Calculated properties

r2SCAN+U+rVV10 run on FeOCl (Pmmn), at 300 K finished: cutoff frequency for 50% of the phonon heat transport in 100 nm grains = 97 1/cm, cutoff frequency for 90% of the phonon heat transport in 100 nm grains = 320 1/cm
DFT-HSE06 run on carbon impurity on the Si site at a graded Si(001)/SiO₂ interface, 1.69×10¹⁴ cm⁻² (remark: energies inside the oxide are probably several eV too high; an idealized interface; this method failed its lab check) finished: energy on the substitutional site in the interior of Si relative to the main interface site = 0.67 eV, energy difference ΔE (substitutional site in the 2nd Si atomic plane minus main interfacial site) = 0.00 eV, energy for Si-site substitution in the SiO₂ interior with respect to the main interfacial site = 5.55 eV